Calculated properties

r²SCAN+rVV10 predicts that Sr2GeSe4 (P2_1) has a cell volume V (14 atoms) of 397.3 Å³.